Simulation summary

Co₂SeO₃Cl₂ (P2₁/m, #11)
functional: HSE
computed band gap E_g: 4.11 eV